Calculated properties

r2SCAN predicts that tetragonal Bi1 O4 Sb1 in I4_1/a has a unit-cell volume (Z = 4) of 327.0 Å³.

r2SCAN gives LuSbO4 in C2/c a unit-cell volume of 287.3 Å³ and a number of atoms in the cell of 24.

r2SCAN gives CsY3Zn4Te2 in R3m a unit-cell volume (hexagonal axes, 30 atoms) of 832.5 Å³.

AM05 gives L12 FePd3 in Pm-3m a conventional cell volume (Z = 1) of 55.84 Å³ and a volume per atom of 13.96 Å³.

PET-OMat-S (machine-learned potential) gives monoclinic In2 Na2 Se1 Te3 in C2 a cell volume V (16 atoms) of 601.2 Å³.

MACE-MPA-0 (machine-learned potential) gives tetragonal Hf1 Mo1 N1 in P4/nmm a conventional cell volume (6 atoms) of 79.31 Å³ and a volume per atom of 13.22 Å³.

r2SCAN+D4 predicts that tetragonal I4 O1 U1 in I4/m has a unit-cell volume (12 atoms) of 453.2 Å³.

r2SCAN gives fcc In a unit-cell volume (4 atoms) of 105.5 Å³.

revPBE predicts that AuCu3-type LuPt3 has a unit cell volume of 69.20 Å³ and a number of atoms in the cell of 4.

PET-OMAD-S (machine-learned potential) gives rhombohedral Au2 Sb1 Si1 in R-3m a cell volume V (hexagonal axes, 12 atoms) of 235.6 Å³.

B3LYP gives alpha′-Ga2S3 in Cc a volume of the conventional unit cell (Z = 4) of 472.0 Å³.

r2SCAN gives Sc2Y in I4/mmm a conventional cell volume (6 atoms) of 166.3 Å³.

MACE-MPA-0 (machine-learned potential) gives orthorhombic Au1 Hg1 Pb8 in C222 a volume of the unit cell of 623.2 Å³ and a number of atoms in the cell of 20.

r2SCAN gives monoclinic Ge1 N2 O8 Sr1 in C2/m a unit cell volume (Z = 2) of 258.4 Å³.

EAM (force field) predicts that CuAl2-type Ta2Ni has a unit-cell volume (Z = 4) of 185.1 Å³.

r2SCAN predicts that orthorhombic As2 Ga2 O7 Sr1 in Pnma has a conventional cell volume of 765.6 Å³ and a number of atoms in the cell of 48.

PET-OMat-S+D3(BJ) (machine-learned potential) predicts that trigonal Al1 As3 Bi3 In5 in P3m1 has a volume of the unit cell (12 atoms) of 388.2 Å³ and a volume per atom of 32.35 Å³.

r2SCAN gives tetragonal Li7 Mn1 N4 in P4_2/nmc a cell volume V of 213.8 Å³ and a number of formula units Z of 2.

PBE predicts that rhombohedral Co6 Fe3 S8 in R-3m has a cell volume (hexagonal axes, Z = 3) of 706.4 Å³.

HSE06 predicts that tetragonal Mo5 W2 Zr1 in I4/mmm has a unit cell volume (Z = 2) of 257.3 Å³.

r2SCAN+rVV10 predicts that monoclinic Bi2 Mo1 O10 Te2 in C2/c has a unit-cell volume (60 atoms) of 855.6 Å³.

PBEsol predicts that cubic Ir7 Zn1 in Fm-3m has a conventional cell volume of 446.5 Å³ and a number of atoms in the cell of 32.

MACE-MPA-0 (machine-learned potential) gives tetragonal Ge1 Ni2 Sb1 Zr2 in I-42d a unit-cell volume of 433.5 Å³ and a number of atoms in the cell of 24.

MACE-MPA-0 (machine-learned potential) predicts that orthorhombic Ag1 Cl3 In1 Li1 in Imm2 has a cell volume V of 300.9 Å³ and a number of atoms in the cell of 12.